DFT results

compound & space group & theory & result \\
\hline
Ti2Ni2GaBi & I-42d & r²SCAN & mean on site force constant (Ti) 151 N/m; mean on site force constant (Ni) 161 N/m; mean on site force constant (Ga) 132 N/m; mean on site force constant (Bi) 202 N/m \\
(NH4)2SrFe(CN)6·2H2O & C2/c & r²SCAN+rVV10 & mean on site force constant (Sr) 109 N/m; mean on site force constant (Fe) 612 N/m; mean on site force constant (C) 703 N/m; mean on site force constant (O) 581 N/m; mean on site force constant (N) 707 N/m; mean on site force constant (H) 268 N/m \\